Computed values

DFT (r2SCAN) predicts that Sc3Ir5B2 in P4/mbm has an absorption of a small sphere in water (400 to 700 nm) of 12 μm²/μm³ and an absorption of a small sphere in water (700 to 1350 nm) of 2.5 μm²/μm³.

r2SCAN+rVV10 gives BNbS in #164 an absorption of a small sphere in water (400 to 700 nm) of 11 μm²/μm³ and an absorption of a small sphere in water (700 to 1350 nm) of 6.4 μm²/μm³.

DFT (r2SCAN) gives Y3Pd2Zn7 in R-3m an absorption of a small sphere in water (400 to 700 nm) of 29 μm²/μm³ and an absorption of a small sphere in water (700 to 1350 nm) of 3.5 μm²/μm³.

DFT (r2SCAN) gives AgCu2Sc3 in #123 an absorption of a small sphere in water (400 to 700 nm) of 27 μm²/μm³ and an absorption of a small sphere in water (700 to 1350 nm) of 8.9 μm²/μm³.

DFT (r2SCAN) predicts that Ir4MoNb3 in #47 has an absorption of a small sphere in water (400 to 700 nm) of 8.1 μm²/μm³ and an absorption of a small sphere in water (700 to 1350 nm) of 5.4 μm²/μm³.

r2SCAN+rVV10 gives AsTeSe4 in C2/m an absorption of a small sphere in water (400 to 700 nm) of 5.3 μm²/μm³ and an absorption of a small sphere in water (700 to 1350 nm) of 2.6 μm²/μm³.

DFT (r2SCAN) gives BiPdRhSc in #216 an absorption of a small sphere in water (400 to 700 nm) of 15 μm²/μm³ and an absorption of a small sphere in water (700 to 1350 nm) of 7.3 μm²/μm³.

DFT (r2SCAN) gives InMg3Zn2 in #123 an absorption of a small sphere in water (400 to 700 nm) of 7.6 μm²/μm³ and an absorption of a small sphere in water (700 to 1350 nm) of 1.1 μm²/μm³.

DFT (r2SCAN) gives ErGaPd in #62 an absorption of a small sphere in water (400 to 700 nm) of 24 μm²/μm³ and an absorption of a small sphere in water (700 to 1350 nm) of 5.4 μm²/μm³.

DFT (r2SCAN) predicts that La3Rh7Sb4 in #12 has an absorption of a small sphere in water (400 to 700 nm) of 17 μm²/μm³ and an absorption of a small sphere in water (700 to 1350 nm) of 5.4 μm²/μm³.

DFT (r2SCAN) gives Y2Ir3Pd2B4 in Fmmm an absorption of a small sphere in water (400 to 700 nm) of 17 μm²/μm³ and an absorption of a small sphere in water (700 to 1350 nm) of 6.8 μm²/μm³.

DFT (r2SCAN) predicts that As3Ba2Pd4Zn in #115 has an absorption of a small sphere in water (400 to 700 nm) of 27 μm²/μm³ and an absorption of a small sphere in water (700 to 1350 nm) of 7.8 μm²/μm³.